Simulation summary

| Compound | Symmetry | Functional | Remark | Result |
|---|---|---|---|---|
| NaIn$_2$GaF$_6$ | Fm$\bar{3}$m | PBEsol | - | Poisson's ratio (Hill average) 0.394; longitudinal speed of sound in a polycrystal 3.642 km/s; transverse speed of sound in a polycrystal 1.522 km/s; elastic Debye temperature 208.9 K |
| B2 ScAl | Pm$\bar{3}$m | PBEsol | - | Poisson's ratio (Hill average) 0.268 |
| Ta$_2$MoRe | Fm$\bar{3}$m | r2SCAN | doubtful | Poisson's ratio (Hill average) 0.305; longitudinal speed of sound in a polycrystal 5.175 km/s |
| half-Heusler MgCuSb | F$\bar{4}$3m | PET-OMAD-S (machine-learned potential) | - | Poisson's ratio (Hill average) 0.272; longitudinal speed of sound in a polycrystal 4.438 km/s; transverse speed of sound in a polycrystal 2.484 km/s; elastic Debye temperature 305.9 K |